crystal	symmetry	case	theory	remark	result
amorphous Si0.7Al0.3OxNy (N/(N+O) = 0.32)	-	-	r2SCAN+rVV10	a learned potential made the glass	Cahill-Pohl minimum thermal conductivity at 300 K 1.4 W/(m K); Cahill-Pohl minimum thermal conductivity at high temperature 1.8 W/(m K); longitudinal speed of sound 7.90 km/s; transverse speed of sound 4.52 km/s
Mg2MnIr5B2	P4/mbm, #127	-	r²SCAN	metallic, and in good metals electrons carry most of the heat	bulk over shear modulus 1.93; longitudinal sound speed 5.18 km/s; transverse sound speed 2.87 km/s; mean sound speed 3.20 km/s; Debye temperature 406 K; minimum lattice thermal conductivity 1.1 W/(m K)
RbAmPo2	R-3m, #166	-	r2SCAN+rVV10	-	plasma frequency 1.78 eV; rms Fermi velocity 2.31 ×10⁵ m/s; resistivity times mean free path 41.6 ×10⁻¹⁶ Ω m²; lowest plasma frequency 0.12 eV; highest plasma frequency 2.18 eV; resistivity times mean free path along best axis 27.8 ×10⁻¹⁶ Ω m²
Mo3Se3I	R-3, #148	neutral I vacancy, 28-atom supercell, referenced to the pure elements	PET-MAD-S 1.6 (machine-learned potential)	-	formation energy 2.54 eV
RbSmO2(0001) (R-3m) on top of ZnO(10-10) (P63mc)	-	-	r2SCAN+rVV10	-	work of separation 0.372 J/m²; shortest distance across 3.00 Å; interface dipole -2.78 eV
Zr3Ti13	Amm2	-	r²SCAN	-	interband ε2 (0.5 eV) 52; interband ε2 (0.75 eV) 57; interband ε2 (1 eV) 43; interband ε2 (1.25 eV) 36; interband ε2 (1.5 eV) 33; interband ε2 (2 eV) 31
Hf2TiRh5	Pbam	-	r²SCAN	-	interband ε2 (3 eV) 19; interband ε2 (5 eV) 15
PtInTe4	C2/m, #12	-	r2SCAN+rVV10	-	mean Bader basin volume (Pt) 21.3 Å³; mean Bader basin volume (In) 20.1 Å³; mean Bader basin volume (Te) 31.2 Å³
KAgO2	C2/c	-	HSE06	-	lowest optical phonon at the zone centre (negative if imaginary) 95.08 cm⁻¹
Cu2IrO6	Pnnm, #58	-	r²SCAN	-	nearest neighbours (Cu–O) 1.85 Å; nearest neighbours (Ir–O) 1.88 Å
ordered InAs0.75P0.25	Pmm2, #25	-	r2SCAN+rVV10	-	electrons per atom (filled shells, In 5s) 1.0; band centre from the valence band top (filled shells, In 5s) -5.94 eV; electrons per atom (filled shells, In 5p) 1.7; electrons per atom (filled shells, As 4s) 1.5; band centre from the valence band top (filled shells, As 4s) -10.61 eV; electrons per atom (filled shells, As 4p) 3.8
diniobium trioxide	R-3, #148	-	r²SCAN	-	elastic constant (C15) -17.8 GPa